First-principles data

La5ON4 (Immm, no. 71) was studied in DFT (r2SCAN), where its main component Vzz of the EFG tensor at O equals -0.37 ×10²¹ V/m², its EFG asymmetry parameter η at the O site equals 0.55, its O NQCC (absolute value) equals 0.231 MHz and its highest-frequency O NQR line equals 0.066 MHz. Ta4Co2C (Fd-3m, no. 227) was studied in DFT (r2SCAN), where its main component Vzz of the EFG tensor at Co equals 1.94 ×10²¹ V/m², its EFG asymmetry parameter η at the Co site equals 0.00, its Co NQCC (absolute value) equals 19.7 MHz, its highest-frequency Co NQR line equals 4.21 MHz, its main component Vzz of the EFG tensor at C equals -0.09 ×10²¹ V/m² and its EFG asymmetry parameter η at the C site equals 0.00. Ag2MgF4 (I4/mmm) was studied in DFT (r2SCAN), where its main component Vzz of the EFG tensor at Ag equals -5.08 ×10²¹ V/m², its EFG asymmetry parameter η at the Ag site equals 0.00, its main component Vzz of the EFG tensor at Mg equals 0.37 ×10²¹ V/m², its EFG asymmetry parameter η at the Mg site equals 0.00, its Mg NQCC (absolute value) equals 1.80 MHz and its highest-frequency Mg NQR line equals 0.541 MHz. Within DFT (r2SCAN), Li3SrTcN3 (R-3) is found to have a main component Vzz of the EFG tensor at N of -2.65 ×10²¹ V/m², an EFG asymmetry parameter η at the N site of 0.20, a N NQCC (absolute value) of 1.31 MHz and a highest-frequency N NQR line of 1.05 MHz.